Computed values

GGA-PBEsol gives MgZnSi2P4 [I-4] a conventional cell volume of 315.7 Å³, a number of formula units Z of 2 and a volume per atom of 19.73 Å³.
LDA gives Cd2HgS2Se [Cm] a conventional cell volume of 301.3 Å³, a number of formula units Z of 2 and a volume per atom of 25.11 Å³.
r²SCAN gives Pt2TaGa [P4/mmm] a conventional cell volume of 61.80 Å³, a number of atoms in the cell of 4 and a volume per atom of 15.45 Å³.
r²SCAN gives ZrMoSiGe [Pmmm] a conventional cell volume of 66.31 Å³, a number of formula units Z of 1 and a volume per atom of 16.58 Å³.
GGA-PBEsol predicts that CuAlW2O8 [P2] has a conventional cell volume (Z = 1) of 124.3 Å³ and a volume per atom of 10.36 Å³.
GGA-PBEsol predicts that InGaN2 [P3m1] has a conventional cell volume (4 atoms) of 53.59 Å³ and a volume per atom of 13.40 Å³.
PBEsol+D3 predicts that xenon [P6_3/mmc] has a conventional cell volume (2 atoms) of 107.5 Å³.
r2SCAN+rVV10 gives In4SnBi2Te [I-42m] a conventional cell volume of 590.1 Å³, a number of atoms in the cell of 16 and a volume per atom of 36.88 Å³.